First-principles data

Crystal & Space group & System & Method & Remark & Result \\
\hline
VNi & P4/mmm, #123 & ε_[001] = +0.5%, uniaxial & DFT-PBEsol & - & electronic DOS in a window of about ±0.2 eV centered on the Fermi energy 0.910 states/eV per atom; avg. Fermi velocity vF 3.693 10⁵ m/s; elastic strain energy 0.184 meV per atom; σ (uniaxial, tension positive) 1.377 GPa \\
Y4Al2O & I4/mmm, #139 & - & DFT-r2SCAN & doubtful: the average over energy may be far from the value at the Fermi level itself, and can even change the other way & electronic DOS in a window of about ±0.2 eV centered on the Fermi energy 0.414 states/eV per atom \\
HfNi2Cu & I-4m2, #119 & - & DFT-r2SCAN & - & electronic DOS in a window of about ±0.2 eV centered on the Fermi energy 0.281 states/eV per atom; avg. Fermi velocity vF 5.706 10⁵ m/s; directionally averaged bare plasma frequency 4.495 eV; ħω_p,ab 4.891 eV; mean ρ0 × λ over crystal directions 15.16 10⁻¹⁶ Ω m²; in-plane ρλ product 12.76 10⁻¹⁶ Ω m² \\
IrCo4Al5 & P4/mmm, #123 & (1 1 0) facet, 8.1 Å thin film & DFT (LDA) & doubtful & electronic DOS in a window of about ±0.2 eV centered on the Fermi energy 0.696 states/eV per atom \\
NiPt6In & P4/mmm, #123 & +2% biaxial strain parallel to (100), zero out-of-plane strain & WC & - & electronic DOS in a window of about ±0.2 eV centered on the Fermi energy 1.398 states/eV per atom \\
AuZn5 & Cmmm, #65 & - & DFT-r2SCAN & - & electronic DOS in a window of about ±0.2 eV centered on the Fermi energy 0.252 states/eV per atom \\
ScV2Ga4 & I4/mmm & (101) surface, 12.0 Å film & DFT (LDA) & - & electronic DOS in a window of about ±0.2 eV centered on the Fermi energy 0.844 states/eV per atom \\
Au3Ag4 & - & (001) film, about 12 Å thick, with Cd for the outermost Ag & DFT-PBEsol & - & electronic DOS in a window of about ±0.2 eV centered on the Fermi energy 0.291 states/eV per atom \\
Ge2Si2C & Imm2, #44 & at a pressure of 8 GPa & r2SCAN+rVV10 & - & electronic DOS in a window of about ±0.2 eV centered on the Fermi energy 0.074 states/eV per atom \\